Computed values

r2SCAN meta-GGA run on 24R-CSi finished: volume of the conventional unit cell (hexagonal axes) = 495.8 Å³, number of atoms in the cell = 48
r2SCAN+rVV10 run on zinc-blende BeSe (F-43m) finished: conventional cell volume (Z = 4) = 137.3 Å³, volume per atom = 17.16 Å³
r2SCAN+rVV10 run on La2SnTe4 (C2/m) finished: conventional cell volume (Z = 2) = 540.3 Å³, volume per atom = 38.59 Å³
r2SCAN meta-GGA run on As2GaIn4P3 (R3m) finished: unit-cell volume (hexagonal axes, 30 atoms) = 771.6 Å³
MACE-MPA-0 (machine-learned potential) run on As2GaIn (Cm) finished: unit cell volume (16 atoms) = 429.1 Å³, volume per atom = 26.82 Å³
r2SCAN meta-GGA run on Cr2CuO6V (R3) finished: cell volume V (hexagonal axes, 30 atoms) = 291.3 Å³, volume per atom = 9.710 Å³
r2SCAN+rVV10 run on Ge2O6Ti (P42/mnm) finished: volume of the unit cell (Z = 2) = 173.3 Å³
MACE-MPA-0 (machine-learned potential) run on Cl4Pa (I41/amd) finished: volume of the unit cell (20 atoms) = 553.2 Å³
r2SCAN meta-GGA run on LiS2W (P-1) finished: cell volume (16 atoms) = 246.4 Å³
SevenNet-0 (machine-learned potential) run on AuNiSe2 (Amm2) finished: volume of the unit cell (24 atoms) = 530.0 Å³
r2SCAN+D4 run on F5O4P3 (P1) finished: unit cell volume (12 atoms) = 173.3 Å³
SOGGA11 run on CdHg3STe3 (Pmm2) finished: cell volume (8 atoms) = 287.4 Å³